Calculated properties

- Zr3TaC4 in Pm-3m, no. 221: PET-OMAD-S (machine-learned potential) volume of the conventional unit cell (8 atoms) 97.35 Å³
- TaFeRuAl in F-43m, no. 216: r²SCAN+rVV10 conventional cell volume 217.0 Å³, number of atoms in the cell 16
- Cs2Sb in Pnma, no. 62: rVV10 conventional cell volume 1161 Å³, number of atoms in the cell 24
- Mn2CoMg in F-43m, no. 216: BEEF-vdW (remark: doubtful) cell volume (16 atoms) 215.6 Å³
- ZrTi3N4 in Cmmm, no. 65: r2SCAN volume of the unit cell (16 atoms) 162.7 Å³
- NbNi15Si24 in P3m1, no. 156: r2SCAN cell volume (40 atoms) 528.8 Å³
- LaScPd2 in P4/mmm, no. 123: MACE-MPA-0 (machine-learned potential) cell volume (4 atoms) 84.72 Å³
- Mn3CdTe4 in P-43m, no. 215: PET-OMat-S (machine-learned potential) (remark: not the ground state) cell volume 265.9 Å³, number of formula units Z 1, volume per atom 33.23 Å³
- NbFe2P2 in I4/mmm: PBEsol unit cell volume 119.0 Å³, number of formula units Z 2
- barium iron niobate in Pmm2, no. 25: PBE conventional cell volume (Z = 1) 138.6 Å³
- WTaSeTe3 in Pm: PBEsol cell volume V 287.8 Å³, number of atoms in the cell 12
- MnSO4 in Cmcm: PBE conventional cell volume (Z = 4) 302.4 Å³, volume per atom 12.60 Å³
- MgCu2S2 in I4/mmm, no. 139: PBEsol cell volume (10 atoms) 152.1 Å³
- In2PbBr6 in R3, no. 146: vdW-DF3-opt2 volume of the conventional unit cell (hexagonal axes, Z = 3) 877.9 Å³
- Ti3VSi2Ge2 in Pmmm, no. 47: LDA unit cell volume (8 atoms) 112.9 Å³
- ZrCuZn5 in P4/mmm, no. 123: r2SCAN unit cell volume (Z = 1) 110.4 Å³